Within r2SCAN, Sr7CuIr16O48 in P31m is found to have a conventional cell volume (72 atoms) of 1006 Å³ and a volume per atom of 13.97 Å³. Within LDA, L12 ScAl3 is found to have a conventional cell volume of 65.55 Å³ and a number of formula units Z of 1. Within r2SCAN, rhombohedral Sc4RhPd2Zn in #166 is found to have a conventional cell volume (hexagonal axes, 24 atoms) of 425.0 Å³ and a volume per atom of 17.71 Å³. monoclinic LiTeF5 in #9 was studied in r2SCAN, where its conventional cell volume (Z = 4) equals 417.5 Å³. θ-Al2O3 was studied in PET-MAD-S 1.6 (machine-learned potential), where its conventional cell volume equals 187.3 Å³ and its number of formula units Z equals 4. monoclinic NaFe21O32 in #5 was studied in r2SCAN+U, where its conventional cell volume equals 1183 Å³ and its number of formula units Z equals 2. monoclinic Sn2Ge2S3Te in #6 was studied in rev-vdW-DF2, where its conventional cell volume equals 201.2 Å³, its number of formula units Z equals 1 and its volume per atom equals 25.15 Å³. Within PBE, orthorhombic Sc3Fe2Ge3 in #63 is found to have a conventional cell volume of 535.7 Å³ and a number of atoms in the cell of 32. cubic Au in #225 was studied in r2SCAN, where its conventional cell volume equals 71.30 Å³, its number of atoms in the cell equals 4 and its volume per atom equals 17.82 Å³. In4PAsSb2 in P3m1 was studied in r2SCAN, where its conventional cell volume equals 248.6 Å³ and its number of formula units Z equals 1. Within r2SCAN, cubic spinel CdIn2O4 is found to have a conventional cell volume of 779.0 Å³, a number of formula units Z of 8 and a volume per atom of 13.91 Å³. trigonal SrGe2Te3 in #164 was studied in rev-vdW-DF2, where its conventional cell volume equals 186.0 Å³ and its number of formula units Z equals 1. Within r2SCAN, tetragonal V3Mn2C2 in #139 is found to have a conventional cell volume (Z = 2) of 153.0 Å³. stannite Cu2MnSnSe4 in #121 was studied in MACE-MPA-0 (machine-learned potential), where its conventional cell volume (Z = 2) equals 388.7 Å³. hexagonal BaAlSi in #187 was studied in r2SCAN, where its conventional cell volume (3 atoms) equals 83.52 Å³ and its volume per atom equals 27.84 Å³. tetragonal HfTiAu2 in #99 was studied in PBEsol, where its conventional cell volume equals 70.57 Å³ and its number of atoms in the cell equals 4. Within PBEsol, rhombohedral CrFe5Ni in #160 is found to have a conventional cell volume (hexagonal axes) of 217.4 Å³, a number of formula units Z of 3 and a volume per atom of 10.35 Å³. Within HSE06, tetragonal Mg2CdZn2Se5 in #119 is found to have a conventional cell volume of 509.7 Å³ and a number of formula units Z of 2. Within GFN1-xTB (tight binding), BC8 Si is found to have a conventional cell volume of 323.0 Å³ and a number of atoms in the cell of 16. Within r2SCAN+U, cubic KU2O6 in #216 is found to have a conventional cell volume (36 atoms) of 605.2 Å³. Within rev-vdW-DF2, orthorhombic Na3VB6O13 in #19 is found to have a conventional cell volume of 981.6 Å³ and a number of formula units Z of 4. Within PET-OMAD-S+D3(BJ) (machine-learned potential), tetragonal GeO2 is found to have a conventional cell volume of 55.80 Å³ and a number of atoms in the cell of 6. BaSc2ZrSe6 in R-3 was studied in r2SCAN+rVV10, where its conventional cell volume (hexagonal axes) equals 904.5 Å³ and its number of formula units Z equals 3. monoclinic Fe3PtB4 in #6 was studied in PBEsol, where its conventional cell volume (Z = 1) equals 67.30 Å³ and its volume per atom equals 8.412 Å³.